Computed values

intermetallic Rh₁₀SnPb (C2/m); r²SCAN+rVV10; volume 14.7 Å³ per atom
intermetallic Ag₇Au₃ (C2/m); r²SCAN; elastic constant (C11) 168 GPa; elastic constant (C12) 105 GPa; elastic constant (C13) 81.7 GPa; elastic constant (C22) 143 GPa; elastic constant (C23) 103 GPa; elastic constant (C33) 167 GPa
intermetallic PdAuIn (R3̄m); SevenNet-0 (machine-learned potential) (remark: doubtful: the cell is unstable against strain in DFT); shear modulus (Hill average) 7.37 GPa; Young's modulus (Hill average) 21.45 GPa; elastic constant C11 113.3 GPa; elastic constant C12 99.77 GPa; elastic constant C13 54.38 GPa; elastic constant C33 99.44 GPa
Cs4MnAs2Cl12 (R-3m); r²SCAN+U+rVV10; mean Bader basin volume (Cs) 35.9 Å³; mean Bader basin volume (Mn) 11.0 Å³; mean Bader basin volume (As) 14.3 Å³; mean Bader basin volume (Cl) 30.3 Å³
ordered Sr₀.₅Ca₂.₅Zn₂ (P4/mmm); r²SCAN; shear modulus 18.2 GPa; Young's modulus 44.8 GPa; Poisson ratio 0.23; density 3.16 g/cm³; hydrostatic bulk modulus 28.0 GPa; universal anisotropy index 0.11
intermetallic TiNbMnFe (P4mm); r²SCAN; plasma frequency 3.48 eV; rms Fermi velocity 4.73 ×10⁵ m/s; resistivity times mean free path 20.3 ×10⁻¹⁶ Ω m²; lowest plasma frequency 2.72 eV; highest plasma frequency 3.80 eV; resistivity times mean free path along best axis 17.2 ×10⁻¹⁶ Ω m²
K3PaSe8 (I-42m); r²SCAN+rVV10; electron density of states mass 15 m_e; effective density of conduction states at 300 K 1.4e+21 per cm³; distance to the next conduction band 0.00 eV; hole mass 1.1 m_e; hole density of states mass 1.8 m_e; effective density of valence states at 300 K 6.1e+19 per cm³
cubic KMgF₃(110)/palmierite-type Ba₃V₂O₈(011̄2) heterointerface; r²SCAN+rVV10 with HSE06 band edges; valence offset (film less substrate) -3.12 eV; conduction offset (film less substrate) 1.33 eV
ScTiAs (I4/mmm); r²SCAN; formation energy -1.11 eV per atom
rubidium protactinium oxide (Rb₅PaO₅) (C2/c); r²SCAN; hole mass (at 8° from [10−1]) 1.7 m_e; hole mass (at 19° from [101]) 7.0 m_e; hole mass (along b) 17 m_e
Cu₂HgSnTe₂S₂ (C2), at a temperature of 300 K; r²SCAN+rVV10; cubic forces at classical thermal displacements percent of harmonic 24; four phonon percent of heat carrying phonons scattering 26; tunnelling percent of conductivity 4
intermetallic Ti₂PtAl₃ (P3m1); PBEsol; lowest optical phonon at the zone centre (negative if imaginary) 55.61 cm⁻¹